Computed values

## Na2CrPa2Se6 [P-1]
r2SCAN+rVV10 results
electron density of states mass: 7.5 m_e
effective density of conduction states at 300 K: 5.1e+20 per cm³
distance to the next conduction band of its spin: 0.13 eV
hole density of states mass: 20 m_e
effective density of valence states at 300 K: 2.3e+21 per cm³
distance to the next valence band of its spin: 0.08 eV

## CrN$_2$ (chromium dinitride) [No. 194]
r²SCAN results
electron density of states mass: 5.0 m_e
effective density of conduction states at 300 K: 2.8e+20 per cm³
distance to the next conduction band: 0.00 eV
hole mass: 0.69 m_e
hole density of states mass: 1.7 m_e
effective density of valence states at 300 K: 5.8e+19 per cm³

## Sc4In2O9 [P-3c1]
r²SCAN results
electron density of states mass: 0.52 m_e
effective density of conduction states at 300 K: 9.4e+18 per cm³
distance to the next conduction band: 0.46 eV
hole mass: 4.0 m_e
hole density of states mass: 8.7 m_e
effective density of valence states at 300 K: 6.4e+20 per cm³

## Zn$_3$Mn$_9$O$_{16}$ [No. 115]
r2SCAN+U results
electron density of states mass: 1.7 m_e
effective density of conduction states at 300 K: 5.4e+19 per cm³
distance to the next conduction band of its spin: 0.03 eV
distance to the conduction bottom of the other spin: 0.00 eV
hole mass: 3.5 m_e
hole density of states mass: 4.1 m_e

## CuRhGeS4 [Imma]
r²SCAN results
electron density of states mass: 0.43 m_e
effective density of conduction states at 300 K: 7e+18 per cm³
distance to the next conduction band: 0.37 eV
hole mass: 0.90 m_e
hole density of states mass: 1.6 m_e
effective density of valence states at 300 K: 5.1e+19 per cm³

## pseudo-hollandite TlCr$_5$Se$_8$
r²SCAN results
electron density of states mass: 1.7 m_e
effective density of conduction states at 300 K: 5.6e+19 per cm³
distance to the next conduction band of its spin: 0.04 eV
distance to the conduction bottom of the other spin: 0.62 eV
hole mass: 1.5 m_e
hole density of states mass: 1.7 m_e

## Rb$_2$Mg$_3$CdF$_{12}$ [No. 166]
r²SCAN results
electron density of states mass: 12 m_e
effective density of conduction states at 300 K: 9.9e+20 per cm³
distance to the next conduction band of its spin: 0.00 eV
hole mass: 6.1 m_e
hole density of states mass: 9.5 m_e
effective density of valence states at 300 K: 7.4e+20 per cm³

## C$_{24}$H$_{34}$CoN$_2$O$_{10}$ [No. 2]
r2SCAN+rVV10 results
electron density of states mass: 8.4 m_e
effective density of conduction states at 300 K: 6.1e+20 per cm³
distance to the next conduction band of its spin: 0.71 eV
distance to the conduction bottom of the other spin: 0.74 eV
hole density of states mass: 17 m_e
effective density of valence states at 300 K: 1.8e+21 per cm³

## Sn$_2$ClF$_3$ [No. 198]
r²SCAN results
electron density of states mass: 2.6 m_e
effective density of conduction states at 300 K: 1.1e+20 per cm³
distance to the next conduction band: 0.00 eV
hole mass: 1.3 m_e
hole density of states mass: 7.4 m_e
effective density of valence states at 300 K: 5.1e+20 per cm³

## Ba$_3$Sc$_2$UO$_9$ [No. 164]
r²SCAN results
electron density of states mass: 32 m_e
effective density of conduction states at 300 K: 4.5e+21 per cm³
distance to the next conduction band: 0.77 eV
hole mass: 1.7 m_e
hole density of states mass: 5.3 m_e
effective density of valence states at 300 K: 3.1e+20 per cm³

## NaTlBa$_2$Br$_6$ [No. 146]
r2SCAN+rVV10 results
electron density of states mass: 1.8 m_e
effective density of conduction states at 300 K: 6e+19 per cm³
distance to the next conduction band: 0.57 eV
hole mass: 8.7 m_e
hole density of states mass: 8.8 m_e
effective density of valence states at 300 K: 6.5e+20 per cm³

## K$_3$Bi$_3$NpS$_8$ [No. 166]
r2SCAN+rVV10 results
electron density of states mass: 12 m_e
effective density of conduction states at 300 K: 1.1e+21 per cm³
distance to the next conduction band of its spin: 0.00 eV
hole mass: 2.2 m_e
hole density of states mass: 4.0 m_e
effective density of valence states at 300 K: 2e+20 per cm³